Calculated properties

Calculations on ReCl6 (space group P-31m) with r²SCAN+rVV10 yield a unit cell volume (Z = 1) of 165.0 Å³.
With SevenNet-l3i5 (machine-learned potential), we obtain for Ta2Mg4O9 (space group P3, trigonal) a volume of the conventional unit cell (Z = 2) of 342.6 Å³.
Calculations on ordered Sr0.8Ba0.2O (space group I4/m, tetragonal) with B1WC yield a conventional cell volume of 350.5 Å³, a number of atoms in the cell of 20 and a volume per atom of 17.52 Å³.
Calculations on Gd2SCl4 (space group C2/c, monoclinic) with r²SCAN yield a unit cell volume (28 atoms) of 668.9 Å³.
With r²SCAN, we obtain for SnIr4La2Sb3 (space group P-4m2, tetragonal) a volume of the unit cell of 217.3 Å³, a number of atoms in the cell of 10 and a volume per atom of 21.73 Å³.
Calculations on Cd4PbS5 (space group R3m, rhombohedral) with PET-OMat-S (machine-learned potential) yield a volume of the conventional unit cell (hexagonal axes, 30 atoms) of 836.9 Å³ and a volume per atom of 27.90 Å³.
Calculations on Ni2P (space group P-62m) with r²SCANh yield a unit cell volume (9 atoms) of 96.48 Å³ and a volume per atom of 10.72 Å³.
With SevenNet-0 (machine-learned potential), we obtain for Ge2HfTiO6 (space group Fm-3m, cubic) a unit-cell volume of 505.6 Å³, a number of formula units Z of 4 and a volume per atom of 12.64 Å³.
With GGA-PBE, we obtain for PdLi (space group P-6m2, hexagonal) a unit-cell volume (2 atoms) of 28.41 Å³.
With GGA-PBEsol, we obtain for Y3Ba (space group P4/mmm, tetragonal) a unit cell volume (4 atoms) of 140.8 Å³.
With GGA-PBEsol, we obtain for Na3BO3 (space group P21/c, monoclinic) a unit cell volume (Z = 4) of 335.4 Å³ and a volume per atom of 11.98 Å³.
Calculations on Cd4Zn2S5Te (space group P3m1) with r²SCAN+D3(BJ) yield a unit cell volume of 294.0 Å³ and a number of formula units Z of 1.
With r²SCAN, we obtain for BaTi2Al20 (space group Fd-3m) a unit cell volume of 3211 Å³ and a number of formula units Z of 8.
With r²SCAN+U+rVV10, we obtain for VO(NO3)2 (space group I4/mcm) a unit cell volume (Z = 4) of 528.0 Å³.
Calculations on C10H18CuN6S2 (space group P-1) with r²SCAN+rVV10 yield a volume of the unit cell of 675.6 Å³ and a number of atoms in the cell of 74.
With PET-OMat-S (machine-learned potential), we obtain for ordered CsI0.75Br0.25 (space group Pm-3m, cubic) a volume of the conventional unit cell (8 atoms) of 468.0 Å³.
Calculations on GaAuI3Br (space group P1, triclinic) with r²SCAN+rVV10 yield a volume of the conventional unit cell (Z = 1) of 223.4 Å³.
Calculations on GaCuTi2 (space group I4/mmm, tetragonal) with GGA-PBEsol yield a cell volume (8 atoms) of 115.5 Å³.
Calculations on TaTi7C4 (space group R3m, rhombohedral) with r²SCAN yield a unit cell volume (hexagonal axes, 36 atoms) of 482.7 Å³ and a volume per atom of 13.41 Å³.
Calculations on ZnNi2Pt (space group I-4m2, tetragonal) with MACE-MPA-0 (machine-learned potential) yield a conventional cell volume (Z = 2) of 102.1 Å³.
Calculations on Sr2O3 (space group P4/mmm, tetragonal) with r²SCAN+rVV10 yield a unit cell volume of 78.45 Å³ and a number of atoms in the cell of 5.
Calculations on PdNiFe2 (space group Pmmm, orthorhombic) with r²SCAN yield a conventional cell volume (Z = 1) of 49.92 Å³.
With r²SCAN, we obtain for DyThAsS2 (space group Pnma) a cell volume (Z = 4) of 473.8 Å³ and a volume per atom of 23.69 Å³.
Calculations on Hg2SiS4 (space group I-42m, tetragonal) with r²SCAN yield a conventional cell volume of 348.1 Å³ and a number of atoms in the cell of 14.
With vdW-DF2, we obtain for Ga3Co2Fe (space group P4/mmm, tetragonal) (remark: doubtful: the cell isn't fully relaxed) a volume of the unit cell of 78.29 Å³ and a number of atoms in the cell of 6.
With GGA-PBEsol, we obtain for rock salt HfB a cell volume V (8 atoms) of 110.3 Å³.
With LDA, we obtain for PbB2Se4 (space group I422, tetragonal) a volume of the conventional unit cell of 292.4 Å³ and a number of atoms in the cell of 14.
With r²SCAN+U, we obtain for Co2LiGeO5 (space group P-1, triclinic) a volume of the unit cell (Z = 2) of 173.7 Å³.
With GGA-PBE, we obtain for NbGaC2 (space group P3m1, trigonal) a volume of the unit cell (12 atoms) of 165.4 Å³ and a volume per atom of 13.79 Å³.
Calculations on Au2InSb (space group Pm, monoclinic) with r²SCAN yield a conventional cell volume (Z = 1) of 88.65 Å³.
Calculations on K2Ge2Cl3Br3 (space group P-4m2, tetragonal) with LDA yield a volume of the unit cell of 284.5 Å³ and a number of atoms in the cell of 10.
Calculations on CuNa2LiSe2 (space group P-6m2, hexagonal) with GGA-PBEsol yield a unit-cell volume of 118.0 Å³, a number of formula units Z of 1 and a volume per atom of 19.67 Å³.